First-principles data

PBEsol+DMFT predicts that NiCuPTe₂ (space group Cmc2₁, no. 36) (using the PtCuPTe₂ cell parameters) has a linear specific heat coefficient γ of 6.490 mJ/(mol K²). PBEsol+DMFT gives calcium copper oxide (Ca₂CuO₄) (space group I4/mmm, no. 139) a linear specific heat coefficient γ of 2.156 mJ/(mol K²). PBEsol+DMFT gives SrRuAl2 (space group Cmcm) (on the lattice of SrNiAl2) a linear specific heat coefficient γ of 6.136 mJ/(mol K²). PBEsol+DMFT gives the (112̄0) face of NiAgCu₃ intermetallic (space group R3m, no. 160) (3.9 Å thick) a linear specific heat coefficient γ of 14.630 mJ/(mol K²). PBEsol+DMFT gives niobium carbide (NbC) (space group P6̄m2, no. 187) a linear specific heat coefficient γ of 4.250 mJ/(mol K²). As measured, NbC (Fm-3m) has a Sommerfeld coefficient of 2.84 mJ/(mol K²) (nearly stoichiometric composition). PBEsol+DMFT predicts that palladium antimonide (Pd₃Sb) (space group Pm3̄m, no. 221) has a linear specific heat coefficient γ of 9.020 mJ/(mol K²). PBEsol+DMFT gives Ti₂WZn intermetallic (space group Fm3̄m, no. 225) a linear specific heat coefficient γ of 10.776 mJ/(mol K²). PBEsol+DMFT predicts that hafnium titanium tungsten silicide (HfTiW₂Si₂) (space group Amm2, no. 38) has a linear specific heat coefficient γ of 7.386 mJ/(mol K²).